NaCa2Si3O8(OH) (space group P-1), interstitial Si
functional: r2SCAN with HSE06 band edges
transition level above valence band (0/-1): 4.81 eV
transition level below conduction band (0/-1): 1.95 eV
transition level above valence band (-1/-2): 6.11 eV
transition level below conduction band (-1/-2): 0.65 eV